First-principles data

r2SCAN+U+rVV10 run on RbMgFe2Br8 [#1] finished: formation energy relative to the convex hull = 63 meV atom⁻¹, mass density = 3.95 g/cm3
r²SCAN run on FeNi2Cu [P4/mmm] finished: product of resistivity and electron mean free path along the least favourable axis = 10.8 ×10⁻¹⁶ Ω m², charge-current spin polarization P_j = 39 %
HSE06 run on trirutile Cr2WO6 finished: HSE06 frequency of the strongest IR mode = 607 cm⁻¹, HSE06 I_IR of the most intense line = 3917 km/mol per formula unit, ΣI_IR/V (all modes, HSE06) = 130.14 km/mol per Å³, fraction of the total IR intensity in the strongest line (HSE06) = 32 %, highest Γ-point phonon frequency without LO–TO splitting (HSE06) = 888 cm⁻¹
r2SCAN with spin–orbit coupling run on RbSbBrF3 [#2], positive charge carriers (holes) (remark: The holes are so heavy that they may hop rather than move in bands, which the calculation assumes) finished: Seebeck coefficient at room temperature and a carrier concentration of 1e+18 cm⁻³ = 739 μV K⁻¹, Seebeck coefficient at room temperature and a carrier concentration of 1e+19 cm⁻³ = 541 μV K⁻¹, Seebeck coefficient at room temperature and a carrier concentration of 1e+20 cm⁻³ = 342 μV K⁻¹, Seebeck coefficient at room temperature and a carrier concentration of 1e+21 cm⁻³ = 137 μV K⁻¹